SrMgP3O2N5 (#14), vacancy on the O sublattice (V_O), atomic position 4e: 0.28, 0.55, 0.45 by r2SCAN with HSE06 band edges (remark: further charges may be stable) → ZPL energy for electron capture by the +1 charge state 4.20 eV, Franck–Condon relaxation energy on electron trapping by the +1 charge state 1.31 eV, mean phonon energy of the q → q − 1 electron-capture transition with q = +1 85 meV, lower limit of the Huang-Rhys parameter for electron capture at q = +1 15.5, classical activation energy for non-radiative electron capture by a centre of charge +1 1.59 eV, photoluminescence peak energy for radiative recombination of a conduction-band electron with the defect in charge state +1 2.89 eV
Ba2Mg(BO3)2 (#166), N on the O site (N_O) by r2SCAN with HSE06 band edges → ZPL energy for electron capture by the 0 charge state 3.84 eV, Franck–Condon relaxation energy on electron trapping by the 0 charge state 1.02 eV, mean phonon energy of the q → q − 1 electron-capture transition with q = 0 84 meV, lower limit of the Huang-Rhys parameter for electron capture at q = 0 12.1, classical activation energy for non-radiative electron capture by a centre of charge 0 1.95 eV, photoluminescence peak energy for radiative recombination of a conduction-band electron with the defect in charge state 0 2.82 eV
MgGa2Se2S2 (#166), vacancy on the Se sublattice (V_Se) by r2SCAN+rVV10 with HSE06 band edges (remark: further charges may be stable) → ZPL energy for electron capture by the +2 charge state 1.36 eV, Franck–Condon relaxation energy on electron trapping by the +2 charge state 0.83 eV, mean phonon energy of the q → q − 1 electron-capture transition with q = +2 14 meV, lower limit of the Huang-Rhys parameter for electron capture at q = +2 60.4, classical activation energy for non-radiative electron capture by a centre of charge +2 0.08 eV, photoluminescence peak energy for radiative recombination of a conduction-band electron with the defect in charge state +2 0.53 eV
β-Mg2P2O7 (C2/m), S on O's site, site 8j at 0.23 0.15 0.22 by r2SCAN with HSE06 band edges (remark: further charges may be stable) → ZPL energy for electron capture by the +1 charge state 5.75 eV, Franck–Condon relaxation energy on electron trapping by the +1 charge state 1.53 eV, mean phonon energy of the q → q − 1 electron-capture transition with q = +1 73 meV, lower limit of the Huang-Rhys parameter for electron capture at q = +1 21.1, classical activation energy for non-radiative electron capture by a centre of charge +1 2.91 eV, photoluminescence peak energy for radiative recombination of a conduction-band electron with the defect in charge state +1 4.22 eV
barium mercury selenide (BaHgSe2) (#26), Ba-on-Hg antisite defect (Ba_Hg), 2b site (0.5, 0.14, 0.51) by r2SCAN+rVV10 with HSE06 band edges → ZPL energy for electron capture by the +1 charge state 1.22 eV, Franck–Condon relaxation energy on electron trapping by the +1 charge state 0.58 eV, mean phonon energy of the q → q − 1 electron-capture transition with q = +1 16 meV, lower limit of the Huang-Rhys parameter for electron capture at q = +1 37.1, classical activation energy for non-radiative electron capture by a centre of charge +1 0.17 eV, photoluminescence peak energy for radiative recombination of a conduction-band electron with the defect in charge state +1 0.63 eV
tetragonal Sr2MgMoO6, Pr on the Sr site (Pr_Sr) by r2SCAN with HSE06 band edges (remark: further charges may be stable; Its formation energy is below zero at every Fermi level, so either the crystal takes up this defect in bulk, or a competing phase that would limit it isn't listed) → zero-phonon line (ZPL) for hole capture at q = 0 2.94 eV, relaxation energy E_rel (hole capture, initial charge 0) 0.81 eV, mean phonon energy ħω for hole capture at q = 0 75 meV, lower limit on the Huang–Rhys factor for hole capture by a center of charge 0 10.8, classical NMP hole-capture barrier (initial charge state 0) 1.39 eV, Eem (radiative h⁺ capture, initial charge 0) 2.13 eV
magnesium zinc telluride (Mg2ZnTe3) (#9), vacancy on the Te sublattice (V_Te), at (0.38, 0.08, 0.14), Wyckoff 4a by r2SCAN+rVV10 with HSE06 band edges → zero-phonon line (ZPL) for hole capture at q = +1 1.56 eV, relaxation energy E_rel (hole capture, initial charge +1) 1.20 eV, mean phonon energy ħω for hole capture at q = +1 18 meV, lower limit on the Huang–Rhys factor for hole capture by a center of charge +1 67.0, classical NMP hole-capture barrier (initial charge state +1) 0.03 eV
lithium niobate-type MgTiO3, vacancy on the O sublattice (V_O) by r2SCAN with HSE06 band edges (remark: further charges may be stable) → zero-phonon line (ZPL) for hole capture at q = +1 3.64 eV, relaxation energy E_rel (hole capture, initial charge +1) 0.98 eV, mean phonon energy ħω for hole capture at q = +1 64 meV, lower limit on the Huang–Rhys factor for hole capture by a center of charge +1 15.3, classical NMP hole-capture barrier (initial charge state +1) 1.79 eV, Eem (radiative h⁺ capture, initial charge +1) 2.66 eV
CuAlTeS (#9), Ni on the Cu site (Ni_Cu) by r2SCAN with HSE06 band edges → zero-phonon line (ZPL) for hole capture at q = -1 1.72 eV, relaxation energy E_rel (hole capture, initial charge -1) 0.20 eV, mean phonon energy ħω for hole capture at q = -1 28 meV, lower limit on the Huang–Rhys factor for hole capture by a center of charge -1 7.3, classical NMP hole-capture barrier (initial charge state -1) 2.80 eV, Eem (radiative h⁺ capture, initial charge -1) 1.52 eV
tetragonal BaTiO3 (P4mm), Cu on Ti's site by r2SCAN with HSE06 band edges (remark: further charges may be stable; By its imaginary polar vibration the perfect crystal would distort at 0 K, and these numbers are for the undistorted form) → ZPL energy for electron capture by the -1 charge state 2.14 eV, Franck–Condon relaxation energy on electron trapping by the -1 charge state 1.00 eV, mean phonon energy of the q → q − 1 electron-capture transition with q = -1 65 meV, lower limit of the Huang-Rhys parameter for electron capture at q = -1 15.4, classical activation energy for non-radiative electron capture by a centre of charge -1 0.33 eV, photoluminescence peak energy for radiative recombination of a conduction-band electron with the defect in charge state -1 1.14 eV
B-Ta2O5, vanadium on the Ta site by r2SCAN with HSE06 band edges (remark: further charges may be stable) → zero-phonon line (ZPL) for hole capture at q = -1 2.70 eV, relaxation energy E_rel (hole capture, initial charge -1) 0.76 eV, mean phonon energy ħω for hole capture at q = -1 84 meV, lower limit on the Huang–Rhys factor for hole capture by a center of charge -1 9.1, classical NMP hole-capture barrier (initial charge state -1) 1.23 eV, Eem (radiative h⁺ capture, initial charge -1) 1.94 eV
NdBi2O4Br (P4/mmm), Sn on Bi's site by r2SCAN with HSE06 band edges → zero-phonon line (ZPL) for hole capture at q = -1 1.61 eV, relaxation energy E_rel (hole capture, initial charge -1) 0.83 eV, mean phonon energy ħω for hole capture at q = -1 41 meV, lower limit on the Huang–Rhys factor for hole capture by a center of charge -1 20.4, classical NMP hole-capture barrier (initial charge state -1) 0.18 eV, Eem (radiative h⁺ capture, initial charge -1) 0.78 eV
ZnBeGe2N4 (#82), vacancy on the Zn sublattice (V_Zn) by r2SCAN with HSE06 band edges → ZPL energy for electron capture by the -1 charge state 2.07 eV, Franck–Condon relaxation energy on electron trapping by the -1 charge state 0.58 eV, mean phonon energy of the q → q − 1 electron-capture transition with q = -1 70 meV, lower limit of the Huang-Rhys parameter for electron capture at q = -1 8.3, classical activation energy for non-radiative electron capture by a centre of charge -1 0.95 eV, photoluminescence peak energy for radiative recombination of a conduction-band electron with the defect in charge state -1 1.49 eV
w-BN (P63mc), O on N's site by r2SCAN with HSE06 band edges → zero-phonon line (ZPL) for hole capture at q = -1 5.07 eV, relaxation energy E_rel (hole capture, initial charge -1) 2.79 eV, mean phonon energy ħω for hole capture at q = -1 73 meV, lower limit on the Huang–Rhys factor for hole capture by a center of charge -1 38.1, classical NMP hole-capture barrier (initial charge state -1) 0.47 eV, Eem (radiative h⁺ capture, initial charge -1) 2.29 eV
calcium gallium selenide (CaGa2Se4) (#70), N on the Se site (N_Se), Wyckoff site 32h, x = 0.0, y = 0.09, z = 0.25 by r2SCAN with HSE06 band edges (remark: further charges may be stable) → ZPL energy for electron capture by the 0 charge state 2.31 eV, Franck–Condon relaxation energy on electron trapping by the 0 charge state 0.70 eV, mean phonon energy of the q → q − 1 electron-capture transition with q = 0 24 meV, lower limit of the Huang-Rhys parameter for electron capture at q = 0 29.3, classical activation energy for non-radiative electron capture by a centre of charge 0 0.92 eV, photoluminescence peak energy for radiative recombination of a conduction-band electron with the defect in charge state 0 1.61 eV
Tb3CuSiSe7 (#173), Co on the Cu site (Co_Cu) by r2SCAN with HSE06 band edges → ZPL energy for electron capture by the +1 charge state 1.43 eV, Franck–Condon relaxation energy on electron trapping by the +1 charge state 0.31 eV, mean phonon energy of the q → q − 1 electron-capture transition with q = +1 15 meV, lower limit of the Huang-Rhys parameter for electron capture at q = +1 20.5, classical activation energy for non-radiative electron capture by a centre of charge +1 1.03 eV, photoluminescence peak energy for radiative recombination of a conduction-band electron with the defect in charge state +1 1.13 eV
ThNI (#129), Te on the I site (Te_I) by r2SCAN+rVV10 with HSE06 band edges → ZPL energy for electron capture by the 0 charge state 2.62 eV, Franck–Condon relaxation energy on electron trapping by the 0 charge state 0.41 eV, mean phonon energy of the q → q − 1 electron-capture transition with q = 0 43 meV, lower limit of the Huang-Rhys parameter for electron capture at q = 0 9.5, classical activation energy for non-radiative electron capture by a centre of charge 0 3.02 eV, photoluminescence peak energy for radiative recombination of a conduction-band electron with the defect in charge state 0 2.21 eV
strontium hafnium oxide (Sr2Hf3O8) (#12), N on the O site (N_O), lattice site 4i, frac. coords [0.1, 0, 0.41] by r2SCAN with HSE06 band edges (remark: further charges may be stable) → ZPL energy for electron capture by the 0 charge state 3.84 eV, Franck–Condon relaxation energy on electron trapping by the 0 charge state 1.29 eV, mean phonon energy of the q → q − 1 electron-capture transition with q = 0 51 meV, lower limit of the Huang-Rhys parameter for electron capture at q = 0 25.4, photoluminescence peak energy for radiative recombination of a conduction-band electron with the defect in charge state 0 2.55 eV
ZnAl10O16 (R3m), In on Zn's site by r2SCAN with HSE06 band edges → zero-phonon line (ZPL) for hole capture at q = 0 5.58 eV, relaxation energy E_rel (hole capture, initial charge 0) 1.12 eV, mean phonon energy ħω for hole capture at q = 0 88 meV, lower limit on the Huang–Rhys factor for hole capture by a center of charge 0 12.8, classical NMP hole-capture barrier (initial charge state 0) 4.44 eV, Eem (radiative h⁺ capture, initial charge 0) 4.46 eV
strontium bismuth oxide (Sr4Bi2O9) (#14), vacancy on the Sr sublattice (V_Sr), atomic position 4e: 0.16, 0.0, 0.67 by r2SCAN with HSE06 band edges → zero-phonon line (ZPL) for hole capture at q = +1 1.21 eV, classical NMP hole-capture barrier (initial charge state +1) 0.00 eV
Bi4Ti3O12 (Pc), Sn on Bi's site, site 2a at 0.45 0.25 0.74 by r2SCAN with HSE06 band edges → zero-phonon line (ZPL) for hole capture at q = -1 2.00 eV, relaxation energy E_rel (hole capture, initial charge -1) 1.04 eV, mean phonon energy ħω for hole capture at q = -1 46 meV, lower limit on the Huang–Rhys factor for hole capture by a center of charge -1 22.6, classical NMP hole-capture barrier (initial charge state -1) 0.22 eV, Eem (radiative h⁺ capture, initial charge -1) 0.96 eV
BaSbO2Cl (#63), vacancy on the O sublattice (V_O) by r2SCAN with HSE06 band edges (remark: further charges may be stable) → ZPL energy for electron capture by the +2 charge state 2.41 eV, Franck–Condon relaxation energy on electron trapping by the +2 charge state 1.33 eV, mean phonon energy of the q → q − 1 electron-capture transition with q = +2 22 meV, lower limit of the Huang-Rhys parameter for electron capture at q = +2 59.9, classical activation energy for non-radiative electron capture by a centre of charge +2 0.22 eV, photoluminescence peak energy for radiative recombination of a conduction-band electron with the defect in charge state +2 1.08 eV
ordered Mg0.8Hg0.2S (#160), S interstitial (S_i) by r2SCAN with HSE06 band edges → ZPL energy for electron capture by the +2 charge state 1.61 eV, Franck–Condon relaxation energy on electron trapping by the +2 charge state 1.06 eV, mean phonon energy of the q → q − 1 electron-capture transition with q = +2 22 meV, lower limit of the Huang-Rhys parameter for electron capture at q = +2 47.9, classical activation energy for non-radiative electron capture by a centre of charge +2 0.07 eV
BaMgAsF (#129), O on the As site (O_As) by r2SCAN with HSE06 band edges → zero-phonon line (ZPL) for hole capture at q = 0 2.02 eV, relaxation energy E_rel (hole capture, initial charge 0) 0.56 eV, mean phonon energy ħω for hole capture at q = 0 33 meV, lower limit on the Huang–Rhys factor for hole capture by a center of charge 0 17.0, classical NMP hole-capture barrier (initial charge state 0) 0.96 eV, Eem (radiative h⁺ capture, initial charge 0) 1.46 eV